* NbB2 (No. 166): PBEsol+DMFT largest lasting moment of a d shell in the paramagnet 0.113 μB, largest instantaneous moment of a d shell 1.685 μB, mass enhancement of the quasiparticles 1.079
* Ge2As2Te5 (No. 164), point defect Cr_Ge, on 1 of 8 sublattice sites: PBEsol+DMFT largest lasting moment of a d shell in the paramagnet 4.016 μB, largest instantaneous moment of a d shell 4.138 μB
* TaMoS3Se (No. 156): PBEsol+DMFT largest lasting moment of a d shell in the paramagnet 0.036 μB, largest instantaneous moment of a d shell 1.750 μB
* Fe2Co2Pd3 (No. 160), biaxially strained by +2.4% in the (0001) plane: PBEsol+DMFT largest lasting moment of a d shell in the paramagnet 2.658 μB, largest instantaneous moment of a d shell 2.860 μB
* TiMo8 (No. 139): PBEsol+DMFT largest lasting moment of a d shell in the paramagnet 0.051 μB, largest instantaneous moment of a d shell 1.751 μB, mass enhancement of the quasiparticles 1.102
* Pt12NbAl17 (No. 162): PBEsol+DMFT largest lasting moment of a d shell in the paramagnet 0.196 μB, largest instantaneous moment of a d shell 1.686 μB
* CoPt3Ni2 (No. 65): PBEsol+DMFT largest lasting moment of a d shell in the paramagnet 1.276 μB, largest instantaneous moment of a d shell 1.799 μB, mass enhancement of the quasiparticles 2.123
* HgMnSSe (No. 8): PBEsol+DMFT largest lasting moment of a d shell in the paramagnet 4.581 μB, largest instantaneous moment of a d shell 4.618 μB
* Ca3Ni8In (No. 160): PBEsol+DMFT largest lasting moment of a d shell in the paramagnet 0.129 μB, largest instantaneous moment of a d shell 0.982 μB
* RbCrF6 (No. 148), biaxially strained by -2.4% in the (0001) plane: PBEsol+DMFT largest lasting moment of a d shell in the paramagnet 0.993 μB, largest instantaneous moment of a d shell 1.660 μB
* CaFeOS (No. 36): PBEsol+DMFT largest lasting moment of a d shell in the paramagnet 3.791 μB, largest instantaneous moment of a d shell 3.821 μB
* Mg2ScNi9 (No. 166): PBEsol+DMFT largest lasting moment of a d shell in the paramagnet 0.163 μB, largest instantaneous moment of a d shell 0.998 μB, mass enhancement of the quasiparticles 1.729